{"compound": "monoclinic Ba1 In2 O4", "space_group": "P21/m", "system": "temperature: 600 K", "method": "r2SCAN meta-GGA", "median free path (heat carriers) [nm]": 14, "median speed (heat carriers) [km/s]": 2.4, "median lifetime (heat carriers) [ps]": 5.2}
{"compound": "rhombohedral Y2O3 (yttrium(III) oxide)", "space_group": "R-3c", "system": "temperature: 600 K", "method": "r2SCAN meta-GGA", "median free path (heat carriers) [nm]": 38, "median speed (heat carriers) [km/s]": 3.4, "median lifetime (heat carriers) [ps]": 9.6}
{"compound": "orthorhombic La2 S2 Te1", "space_group": "Immm", "system": "temperature: 300 K", "method": "r2SCAN+rVV10", "median free path (heat carriers) [nm]": 15, "median speed (heat carriers) [km/s]": 2.0, "median lifetime (heat carriers) [ps]": 7.2}
{"compound": "monoclinic O10 Sc2 Si3 Sr1", "space_group": "P21/m", "system": "temperature: 600 K", "method": "r2SCAN meta-GGA", "median free path (heat carriers) [nm]": 16, "median speed (heat carriers) [km/s]": 3.3, "median lifetime (heat carriers) [ps]": 4.8}
{"compound": "rhombohedral Al4 Ni1 O8 Zn1", "space_group": "R3m", "system": "temperature: 300 K", "method": "r2SCAN+U", "median free path (heat carriers) [nm]": 7.4, "median speed (heat carriers) [km/s]": 4.1, "median lifetime (heat carriers) [ps]": 1.9}
{"compound": "YTiO3", "space_group": "Cc", "system": "at 600 K", "method": "r2SCAN+U", "median free path (heat carriers) [nm]": 22, "median speed (heat carriers) [km/s]": 3.7, "median lifetime (heat carriers) [ps]": 5.3}
{"compound": "orthorhombic Co2 F2 O3 Te1", "space_group": "Pnma", "system": "temperature: 600 K", "method": "r2SCAN+U", "median free path (heat carriers) [nm]": 12, "median speed (heat carriers) [km/s]": 2.5, "median lifetime (heat carriers) [ps]": 4.2}
{"compound": "monoclinic Fe3 O13 P3 Sr1", "space_group": "P21/m", "system": "temperature: 300 K", "method": "r2SCAN+U", "median free path (heat carriers) [nm]": 18, "median speed (heat carriers) [km/s]": 2.7, "median lifetime (heat carriers) [ps]": 6.4}
{"compound": "rhombohedral Na1 Nd1 Se2", "space_group": "R-3m", "system": "temperature: 300 K", "method": "r2SCAN+rVV10", "median free path (heat carriers) [nm]": 20, "median speed (heat carriers) [km/s]": 1.8, "median lifetime (heat carriers) [ps]": 11}
{"compound": "monoclinic Ba2 Mg1 N4 Re1", "space_group": "P21/m", "system": "temperature: 300 K", "method": "r2SCAN meta-GGA", "median free path (heat carriers) [nm]": 52, "median speed (heat carriers) [km/s]": 2.4, "median lifetime (heat carriers) [ps]": 18}
{"compound": "Al2SeO6", "space_group": "Pnnm", "system": "at 300 K", "method": "r2SCAN meta-GGA", "median free path (heat carriers) [nm]": 70, "median speed (heat carriers) [km/s]": 4.6, "median lifetime (heat carriers) [ps]": 13}
{"compound": "tetragonal Bi4 Ni4 Ti3", "space_group": "I-42m", "system": "temperature: 600 K", "method": "r2SCAN meta-GGA", "median free path (heat carriers) [nm]": 54, "median speed (heat carriers) [km/s]": 2.2, "median lifetime (heat carriers) [ps]": 22}
{"compound": "Cu2Al2TeSe3", "space_group": "C2", "system": "at 300 K", "method": "r2SCAN meta-GGA", "median free path (heat carriers) [nm]": 150, "median speed (heat carriers) [km/s]": 2.5, "median lifetime (heat carriers) [ps]": 62}
{"compound": "NdBi2O4Br", "space_group": "P4/mmm", "system": "at 300 K", "method": "r2SCAN meta-GGA", "median free path (heat carriers) [nm]": 37, "median speed (heat carriers) [km/s]": 2.1, "median lifetime (heat carriers) [ps]": 16}
{"compound": "monazite-type lanthanum orthoarsenate", "space_group": "P21/c", "system": "temperature: 300 K", "method": "r2SCAN meta-GGA", "median free path (heat carriers) [nm]": 14, "median speed (heat carriers) [km/s]": 2.4, "median lifetime (heat carriers) [ps]": 5.3}
{"compound": "cubic ordered InSb0.75As0.25", "space_group": "P-43m", "system": "temperature: 600 K", "method": "r2SCAN+rVV10", "median free path (heat carriers) [nm]": 94, "median speed (heat carriers) [km/s]": 1.9, "median lifetime (heat carriers) [ps]": 53}
{"compound": "orthorhombic F3 O1 W1", "space_group": "P212121", "system": "temperature: 600 K", "method": "r2SCAN+U", "median free path (heat carriers) [nm]": 6.3, "median speed (heat carriers) [km/s]": 1.9, "median lifetime (heat carriers) [ps]": 3.6}
{"compound": "trigonal Ba3 Mg1 O8 Si2", "space_group": "P-3", "system": "temperature: 300 K", "method": "r2SCAN meta-GGA", "median free path (heat carriers) [nm]": 1.3, "median speed (heat carriers) [km/s]": 1.8, "median lifetime (heat carriers) [ps]": 0.97}
{"compound": "monoclinic As1 P5", "space_group": "Cm", "system": "temperature: 600 K", "method": "r2SCAN+rVV10", "median free path (heat carriers) [nm]": 31, "median speed (heat carriers) [km/s]": 2.8, "median lifetime (heat carriers) [ps]": 10}
{"compound": "Mg3HgS4", "space_group": "Pmn21", "system": "at 300 K", "method": "r2SCAN meta-GGA", "median free path (heat carriers) [nm]": 41, "median speed (heat carriers) [km/s]": 2.0, "median lifetime (heat carriers) [ps]": 25}
{"compound": "tetragonal F2 Fe2 O1 S2 Sr2", "space_group": "I4/mmm", "system": "temperature: 300 K", "method": "r2SCAN meta-GGA", "median free path (heat carriers) [nm]": 10, "median speed (heat carriers) [km/s]": 2.6, "median lifetime (heat carriers) [ps]": 3.8}
{"compound": "monoclinic CaH2P2O7 (calcium dihydrogen diphosphate)", "space_group": "C2/c", "system": "temperature: 300 K", "method": "r2SCAN meta-GGA", "median free path (heat carriers) [nm]": 25, "median speed (heat carriers) [km/s]": 3.2}
{"compound": "monazite samarium orthophosphate", "system": "temperature: 600 K", "method": "r2SCAN meta-GGA", "median free path (heat carriers) [nm]": 8.8, "median speed (heat carriers) [km/s]": 2.8, "median lifetime (heat carriers) [ps]": 2.9}
{"compound": "trigonal ordered ZnSe0.5S0.5", "space_group": "P3m1", "system": "temperature: 600 K", "method": "r2SCAN meta-GGA", "median free path (heat carriers) [nm]": 110, "median speed (heat carriers) [km/s]": 2.4, "median lifetime (heat carriers) [ps]": 34}
{"compound": "spinel magnesium chromite", "system": "temperature: 600 K", "method": "r2SCAN+U", "median free path (heat carriers) [nm]": 87, "median speed (heat carriers) [km/s]": 4.4, "median lifetime (heat carriers) [ps]": 16}
{"compound": "monoclinic Nd1 S6 Tm3", "space_group": "P21/m", "system": "temperature: 600 K", "method": "r2SCAN meta-GGA", "median free path (heat carriers) [nm]": 18, "median speed (heat carriers) [km/s]": 2.2, "median lifetime (heat carriers) [ps]": 8.4}
{"compound": "monoclinic Ag1 Cu1 F6 Fe1", "space_group": "C2/c", "system": "temperature: 300 K", "method": "r2SCAN+U", "median free path (heat carriers) [nm]": 4.2, "median speed (heat carriers) [km/s]": 1.5, "median lifetime (heat carriers) [ps]": 2.8}
{"compound": "rhombohedral Ba3 Nb1 O8 Sr3", "space_group": "R-3m", "system": "temperature: 300 K", "method": "r2SCAN meta-GGA", "median free path (heat carriers) [nm]": 6.3, "median speed (heat carriers) [km/s]": 2.0, "median lifetime (heat carriers) [ps]": 3.5}
{"compound": "BaY2Te4", "space_group": "Cmcm", "system": "at 600 K", "method": "r2SCAN+rVV10", "median free path (heat carriers) [nm]": 3.6, "median speed (heat carriers) [km/s]": 1.4, "median lifetime (heat carriers) [ps]": 2.8}
{"compound": "Zr(AsO4)F", "space_group": "C2/m", "system": "at 300 K", "method": "r2SCAN meta-GGA", "median free path (heat carriers) [nm]": 23, "median speed (heat carriers) [km/s]": 3.3, "median lifetime (heat carriers) [ps]": 5.7}
{"compound": "orthorhombic Cr1 La1 S3", "space_group": "Pnma", "system": "temperature: 300 K", "method": "r2SCAN meta-GGA", "median free path (heat carriers) [nm]": 37, "median speed (heat carriers) [km/s]": 2.8, "median lifetime (heat carriers) [ps]": 11}
{"compound": "trigonal PdAs2O6 (palladium(II) metaarsenate)", "space_group": "P-31m", "system": "temperature: 300 K", "method": "r2SCAN meta-GGA", "median free path (heat carriers) [nm]": 81, "median speed (heat carriers) [km/s]": 3.6, "median lifetime (heat carriers) [ps]": 20}